| formula | symmetry | system | method | remark | result |
|---|---|---|---|---|---|
| CaLaCu | I4mm | - | r2SCAN+rVV10 | - | ΔH_f -0.01 eV per atom |
| Na3La2CeS6 | C2/m, No. 12 | - | r2SCAN+rVV10 shifted to the HSE06 gap | - | long-wavelength index of refraction 2.07; high-frequency dielectric constant ε_∞ 4.28; optical constant n at 589 nm 2.13; zero-frequency electronic birefringence Δn(0) 0.104; Δn at 589 nm 0.118; Abbe no. 24 |
| P-3m1 AgScSe2(10-10) on Cmc21 Ag2GeS3(010) | - | - | r2SCAN+rVV10 with HSE06 band edges | - | VBO (AgScSe2 − Ag2GeS3) 0.35 eV; CBO (AgScSe2 − Ag2GeS3) 0.08 eV |
| ordered Rb0.8Li0.2I | R-3m, No. 166 | - | r2SCAN | - | volume 45.5 Å3/atom |
| Hf4Ni3Al16 | P4/mmm, No. 123 | - | r2SCAN | - | density of states at the Fermi level with spin-orbit coupling 0.38 per eV per atom; binding energy per atom relative to free atoms (SOC included) 4.55 eV per atom |
| YScSi(100) slab | I4/mmm, No. 139 | 8.3 Å thick layer | rMS-RPBEl | - | density of states within about 0.2 eV of the Fermi energy 1.294 states/eV per atom |
| CsTbMgTe3 | Cmcm, No. 63 | - | r2SCAN+rVV10 | - | electron effective mass along the a axis 0.24 m_e; effective electron mass in the c direction 1.0 m_e; electron effective mass along b 1.5 m_e |
| kyawthuite (BiSbO4) | C2/c | interstitial Bi | r2SCAN with HSE06 band edges | further charges may be stable | E_ZPL (hole capture, initial charge +2) 3.21 eV; relaxation energy for hole capture in charge state +2 0.77 eV; avg. phonon energy (h⁺ capture at q = +2) 38 meV; HR factor S, lower limit (h⁺ capture, charge state +2) 20.1; classical NMP hole-capture barrier (initial charge state +2) 1.93 eV; emission maximum assuming radiative hole capture by a center of charge +2 2.44 eV |
| Pd7PbP2 | I4/mmm, No. 139 | - | PBEsol | doubtful | density of states within about 0.2 eV of the Fermi energy 0.414 states/eV per atom |
| AgNi2IO6 | R3, No. 146 | - | r2SCAN+U | - | calculated minimum direct band gap 0.91 eV; calculated band gap including spin-orbit coupling 0.75 eV |
| Cu2MgSe2 | Pnnm, No. 58 | - | r2SCAN | - | average QTAIM atomic volume of Cu 14.3 Å³; average QTAIM atomic volume of Mg 6.1 Å³; average QTAIM atomic volume of Se 27.9 Å³ |
| La2MgZn6 | P-3m1, No. 164 | - | r2SCAN | - | density of electronic states at ε_F 0.67 per eV per atom |